First-principles data

We ran r²SCAN on BaPu(AsO4)2 (space group C2/m) and found that its E_above_hull is 20 meV atom⁻¹, its atomisation energy per atom is 5.12 eV/atom, its ρ is 5.52 g cm⁻³ and its SOC-corrected formation energy is -2.324 eV/atom.